{"formula": "tetragonal CoNdAsO", "sg": "P4/nmm, tetragonal", "xc": "PBEsol+DMFT", "electronic specific-heat coefficient γ [mJ/(mol K²)]": 11.936}
{"formula": "cubic nickel (Ni)", "sg": "Pm-3n, cubic", "xc": "PBEsol+DMFT", "electronic specific-heat coefficient γ [mJ/(mol K²)]": 21.54, "observed": "Ni (fcc, Fm-3m): Sommerfeld coefficient 7.28 mJ/(mol K²) (specific heat)"}
{"formula": "TiCo4Al3", "sg": "I4/mmm", "case": "at 3 GPa", "xc": "PBEsol+DMFT", "electronic specific-heat coefficient γ [mJ/(mol K²)]": 25.536}
{"formula": "monoclinic VHf2S4Se2", "sg": "C2/m, monoclinic", "xc": "PBEsol+DMFT", "electronic specific-heat coefficient γ [mJ/(mol K²)]": 40.860}
{"formula": "trigonal NiIrPt", "sg": "P3m1, trigonal", "case": "using the PtCoNi cell parameters", "xc": "PBEsol+DMFT", "electronic specific-heat coefficient γ [mJ/(mol K²)]": 11.592}
{"formula": "tetragonal RuCaP", "sg": "P4/nmm, tetragonal", "xc": "PBEsol+DMFT", "electronic specific-heat coefficient γ [mJ/(mol K²)]": 5.967}
{"formula": "CrFeIr6", "sg": "P4/mmm", "case": "1 + 1 superlattice", "xc": "PBEsol+DMFT", "electronic specific-heat coefficient γ [mJ/(mol K²)]": 45.400}
{"formula": "orthorhombic MoTiGe2Si2", "sg": "F222, orthorhombic", "xc": "PBEsol+DMFT", "electronic specific-heat coefficient γ [mJ/(mol K²)]": 5.742}
{"formula": "rhombohedral NiRuGe2Si2", "sg": "R-3m, rhombohedral", "xc": "PBEsol+DMFT", "electronic specific-heat coefficient γ [mJ/(mol K²)]": 6.012}
{"formula": "delta′-Ti2N", "sg": "I41/amd", "case": "+2.4% uniaxial strain along [001]", "xc": "PBEsol+DMFT", "electronic specific-heat coefficient γ [mJ/(mol K²)]": 3.609}
{"formula": "orthorhombic TiZrHf2N4", "sg": "Cmmm, orthorhombic", "xc": "PBEsol+DMFT", "electronic specific-heat coefficient γ [mJ/(mol K²)]": 7.224}
{"formula": "tetragonal CoNi4Pt5", "sg": "P4/mmm, tetragonal", "case": "shear strain of +5.4% between the [110] and [001] directions", "xc": "PBEsol+DMFT", "electronic specific-heat coefficient γ [mJ/(mol K²)]": 84.21}
{"formula": "tetragonal V2Hf3C3N2", "sg": "I4/mmm, tetragonal", "xc": "PBEsol+DMFT", "electronic specific-heat coefficient γ [mJ/(mol K²)]": 15.21}
{"formula": "rhombohedral ZnNiIrBa", "sg": "R3m, rhombohedral", "xc": "PBEsol+DMFT", "electronic specific-heat coefficient γ [mJ/(mol K²)]": 6.684}
{"formula": "FeCo2Al3", "sg": "P4/mmm", "case": "(101) surface, 5.4 Å film", "xc": "PBEsol+DMFT", "electronic specific-heat coefficient γ [mJ/(mol K²)]": 90.84}
{"formula": "cubic Ir7Ru", "sg": "Fm-3m, cubic", "xc": "PBEsol+DMFT", "electronic specific-heat coefficient γ [mJ/(mol K²)]": 16.760}
{"formula": "CuO2Br", "sg": "R-3m", "case": "(11-20) surface, 6.3 Å film", "xc": "PBEsol+DMFT", "electronic specific-heat coefficient γ [mJ/(mol K²)]": 9.724}
{"formula": "rhombohedral CrV2ZrC4", "sg": "R3m, rhombohedral", "xc": "PBEsol+DMFT", "electronic specific-heat coefficient γ [mJ/(mol K²)]": 15.344}
{"formula": "hexagonal NiCo3", "sg": "P-6m2, hexagonal", "xc": "PBEsol+DMFT", "electronic specific-heat coefficient γ [mJ/(mol K²)]": 54.92}
{"formula": "tetragonal Li2TiHf", "sg": "P4mm, tetragonal", "case": "using the HfTiAg2 cell parameters", "xc": "PBEsol+DMFT", "electronic specific-heat coefficient γ [mJ/(mol K²)]": 8.932}
{"formula": "TiN", "sg": "P-62m", "xc": "PBEsol+DMFT", "electronic specific-heat coefficient γ [mJ/(mol K²)]": 5.548, "observed": "TiN (Fm-3m): Sommerfeld coefficient 2.5 mJ/(mol K²) (low-temperature specific heat)"}
{"formula": "monoclinic Al6Pt3Ni2Co", "sg": "Pm, monoclinic", "xc": "PBEsol+DMFT", "electronic specific-heat coefficient γ [mJ/(mol K²)]": 18.19}
{"formula": "trigonal Ti2TaBa3O9", "sg": "P-3m1, trigonal", "xc": "PBEsol+DMFT", "electronic specific-heat coefficient γ [mJ/(mol K²)]": 13.95}
{"formula": "orthorhombic V2Ta", "sg": "Cmmm, orthorhombic", "case": "+1.6% strain along [100], no Poisson relaxation", "xc": "PBEsol+DMFT", "electronic specific-heat coefficient γ [mJ/(mol K²)]": 15.996}